formula  space group  functional  remark  result
Hg2TeSe  I-42d  r²SCAN+rVV10  -  EFG tensor eigenvalue Vzz for Te -2.64 ×10²¹ V/m²; EFG asymmetry parameter η at the Te site 0.00; EFG tensor eigenvalue Vzz for Se 1.87 ×10²¹ V/m²; EFG asymmetry parameter η at the Se site 0.00
RbSmTe2  R-3m  GW (G₀W₀@r²SCAN)  4f levels left out  computed electronic band gap 2.62 eV
hexagonal intermetallic Y3Mg3Cu2Ag  P-62m  r²SCAN  -  hyperbolic bandwidth 0.00 eV; average interband contribution to Im(ε) in the 800–2500 nm range 36
orthorhombic In5PAs2Sb2  Imm2  PET-MAD-S 1.6 (machine-learned potential)  -  E_f -0.30 eV per atom